| Compound | Space group | Theory | Result |
|---|---|---|---|
| Sb | Im-3m | PBE+D3(BJ) | volume of the unit cell 51.85 Å³; number of atoms in the cell 2 |
| Al₂AuPdTa₂ | C2/m | AM05 | volume of the unit cell (Z = 2) 187.0 Å³; volume per atom 15.59 Å³ |
| C₃Si₅ | Amm2 | MACE-MPA-0 (machine-learned potential) | volume of the unit cell 202.4 Å³; number of atoms in the cell 16 |
| GaMg₄Pd | I422 | PBEsol | volume of the unit cell (Z = 2) 228.3 Å³ |
| AlFe₂La | R3m | r2SCAN | volume of the unit cell (hexagonal axes, 12 atoms) 247.2 Å³; volume per atom 20.60 Å³ |
| rock-salt PbSe | Fm-3m | AM05 | volume of the unit cell (8 atoms) 230.0 Å³ |
| BaFeON | Cmce | r2SCAN | volume of the unit cell 517.4 Å³; number of formula units Z 8 |
| BaPtSi₃ | I4mm | r²SCAN+SOC | volume of the unit cell 196.7 Å³; number of atoms in the cell 10; volume per atom 19.67 Å³ |
| cubic Ge₂Lu₂O₇ | - | r2SCAN | volume of the unit cell (Z = 8) 951.8 Å³ |
| HfSe₂Te₂Ti | Cm | rVV10 | volume of the unit cell 325.6 Å³; number of formula units Z 2; volume per atom 27.14 Å³ |
| ordered Ge₀.₅Si₀.₅O₂ | C222₁ | PBE | volume of the unit cell (24 atoms) 367.2 Å³ |
| perovskite CMgNi₃ | - | PBE | volume of the unit cell (Z = 1) 55.76 Å³ |